Calculated properties

Formula; Space group; Theory; Result
Sr5Ga4; C2/m; r2SCAN; worst-axis ρ0λ 63.2 ×10⁻¹⁶ Ω m²
Ba2RhSn; R3m; r²SCAN+rVV10; worst-axis ρ0λ 113 ×10⁻¹⁶ Ω m²
Hf3Ni4Ge4; Immm; r2SCAN; worst-axis ρ0λ 57.1 ×10⁻¹⁶ Ω m²
Yb2Pb; P63/mmc; r2SCAN; worst-axis ρ0λ 64.2 ×10⁻¹⁶ Ω m²
Ba2LaAl2P4; C2/m; r²SCAN+rVV10; worst-axis ρ0λ 90.1 ×10⁻¹⁶ Ω m²
Pd2CuAl3; P4/mmm; r2SCAN; worst-axis ρ0λ 12.9 ×10⁻¹⁶ Ω m²
La3Ni2Pt13; P6/mmm; r2SCAN; "worst-axis ρ0λ 14.6 ×10⁻¹⁶ Ω m²; spin polarization P of the electric current 3 %"
Ag4S2F3; C2/c; r2SCAN; worst-axis ρ0λ 474 ×10⁻¹⁶ Ω m²
Ho2OsGe2; C2/m; r2SCAN; worst-axis ρ0λ 44.7 ×10⁻¹⁶ Ω m²
Ho5Ir4Si10; P4/mbm; r2SCAN; worst-axis ρ0λ 47.1 ×10⁻¹⁶ Ω m²
Sc8Al2Sn; C2/m; r2SCAN; worst-axis ρ0λ 52.9 ×10⁻¹⁶ Ω m²
Fe2Co8Ni; C2/m; r2SCAN; "worst-axis ρ0λ 11.4 ×10⁻¹⁶ Ω m²; spin polarization P of the electric current 74 %"
TaCrB; Pnma; r2SCAN; worst-axis ρ0λ 22.5 ×10⁻¹⁶ Ω m²
Ta2Ni3Al; P63/mmc; r2SCAN; "worst-axis ρ0λ 13.5 ×10⁻¹⁶ Ω m²; spin polarization P of the electric current 7 %"
CaScRh2; P4/mmm; r2SCAN; worst-axis ρ0λ 14.0 ×10⁻¹⁶ Ω m²
Pt12Zn3Ga; P4/mmm; r2SCAN; worst-axis ρ0λ 11.6 ×10⁻¹⁶ Ω m²
Hf2GeSi; P21/m; r2SCAN; worst-axis ρ0λ 42.6 ×10⁻¹⁶ Ω m²
MgRh2In2; P4/mbm; r2SCAN; worst-axis ρ0λ 16.6 ×10⁻¹⁶ Ω m²
HoCr2Si2; I4/mmm; r2SCAN; worst-axis ρ0λ 26.0 ×10⁻¹⁶ Ω m²
MgPdInSn; P3m1; r2SCAN; worst-axis ρ0λ 18.0 ×10⁻¹⁶ Ω m²
YNi4Sb2; P42/mnm; r2SCAN; worst-axis ρ0λ 24.0 ×10⁻¹⁶ Ω m²
Sn5Sb4As; I4/mmm; r²SCAN+rVV10; worst-axis ρ0λ 12.5 ×10⁻¹⁶ Ω m²
TaGe2 (tantalum digermanide); I4/mmm; r2SCAN; worst-axis ρ0λ 17.8 ×10⁻¹⁶ Ω m²
La2Ni4CuGa3; P-4m2; r2SCAN; worst-axis ρ0λ 25.1 ×10⁻¹⁶ Ω m²